{"compound": "KAu(N3)4", "space_group": "C2/c", "method": "r2SCAN", "gap slope with pressure [meV/GPa]": -58.4, "calculated gap slope with log volume [eV]": 0.79, "calculated least direct gap slope with log volume [eV]": 0.38, "hydrostatic bulk modulus [GPa]": 13.5}
{"compound": "palmierite-type strontium orthovanadate", "method": "r2SCAN", "gap slope with pressure [meV/GPa]": 14.8, "calculated gap slope with log volume [eV]": -1.30, "calculated least direct gap slope with log volume [eV]": -1.19, "hydrostatic bulk modulus [GPa]": 87.8}
{"compound": "CaFeO₁₂P₄", "space_group": "C2/c", "method": "r²SCAN+U", "gap slope with pressure [meV/GPa]": 5.5, "calculated gap slope with log volume [eV]": -0.28, "calculated least direct gap slope with log volume [eV]": -0.28, "log moment slope with log volume": 0.00, "hydrostatic bulk modulus [GPa]": 51.4}
{"compound": "Fe₂VO₄ (vanadium ferrite)", "space_group": "C2/m", "method": "r²SCAN+U", "gap slope with pressure [meV/GPa]": -7.3, "calculated gap slope with log volume [eV]": 1.40, "calculated least direct gap slope with log volume [eV]": 0.93, "log moment slope with log volume": 0.22, "hydrostatic bulk modulus [GPa]": 191}
{"compound": "Ca₆Co₃O₁₂Sc", "space_group": "C2", "method": "r²SCAN+U", "gap slope with pressure [meV/GPa]": -2.6, "calculated gap slope with log volume [eV]": 0.37, "calculated least direct gap slope with log volume [eV]": 0.40, "log moment slope with log volume": 0.16, "hydrostatic bulk modulus [GPa]": 142}
{"compound": "ZnInSbF6", "space_group": "P3", "method": "r²SCAN+rVV10", "gap slope with pressure [meV/GPa]": -460, "calculated gap slope with log volume [eV]": 4.55, "calculated least direct gap slope with log volume [eV]": 3.85, "hydrostatic bulk modulus [GPa]": 9.9}
{"compound": "AgMgAsO4", "space_group": "I-4", "method": "r2SCAN", "gap slope with pressure [meV/GPa]": -26.5, "calculated gap slope with log volume [eV]": 1.73, "calculated least direct gap slope with log volume [eV]": 0.90, "hydrostatic bulk modulus [GPa]": 65.2}
{"compound": "TlI (thallium iodide)", "space_group": "Cmcm", "method": "r²SCAN+rVV10", "gap slope with pressure [meV/GPa]": -78.5, "calculated gap slope with log volume [eV]": 1.49, "calculated least direct gap slope with log volume [eV]": 1.51, "hydrostatic bulk modulus [GPa]": 19.0, "experimental value": "bulk modulus 17.1 GPa"}
{"compound": "K₂O₂ (potassium peroxide)", "space_group": "Cmce", "method": "r2SCAN", "gap slope with pressure [meV/GPa]": 106, "calculated gap slope with log volume [eV]": -3.94, "calculated least direct gap slope with log volume [eV]": -3.90, "hydrostatic bulk modulus [GPa]": 37.2}
{"compound": "BiO₅SrV", "space_group": "P1̄", "method": "r2SCAN", "gap slope with pressure [meV/GPa]": -42.4, "calculated gap slope with log volume [eV]": 1.64, "calculated least direct gap slope with log volume [eV]": 2.65, "hydrostatic bulk modulus [GPa]": 38.7}
{"compound": "Gd₆O₁₂W", "space_group": "R3̄", "method": "r2SCAN", "gap slope with pressure [meV/GPa]": -18.7, "calculated gap slope with log volume [eV]": 2.82, "calculated least direct gap slope with log volume [eV]": 2.84, "log moment slope with log volume": 0.02, "hydrostatic bulk modulus [GPa]": 150}
{"compound": "Mg₄N₁₂OP₆", "space_group": "I4̄3m", "method": "r2SCAN", "gap slope with pressure [meV/GPa]": 32.7, "calculated gap slope with log volume [eV]": -5.07, "calculated least direct gap slope with log volume [eV]": -5.50, "hydrostatic bulk modulus [GPa]": 155}